{"formula": "lanthanum palladium oxide La₂Pd₂O₅", "sg": "P4₂/m", "xc": "r2SCAN meta-GGA", "unit-cell volume [Å³]": 253.1, "number of atoms in the cell": 18}
{"formula": "CsTaOBrCl₃", "sg": "P1", "xc": "PET-OMAD-S (machine-learned potential)", "unit-cell volume [Å³]": 199.6, "number of formula units Z": 1, "volume per atom [Å³]": 28.51}
{"formula": "Ni6InGaN", "sg": "P4/nmm", "xc": "PET-OMat-S (machine-learned potential)", "unit-cell volume [Å³]": 207.8, "number of atoms in the cell": 18}
{"formula": "cesium manganese chromium fluoride CsMnCrF₆", "sg": "F4̄3m", "xc": "DFT (PBE)", "unit-cell volume (36 atoms) [Å³]": 571.0}